## MgCd₃SSe₃ (R3m, #160), +2% biaxial strain in the (0001) plane
r²SCAN results
remark: without LO-TO splitting
highest zone-center phonon: 300 cm-1

## hexagonal Ta₂N (P3̄1m, #162)
r²SCAN results
remark: without LO-TO splitting
highest zone-center phonon: 618 cm-1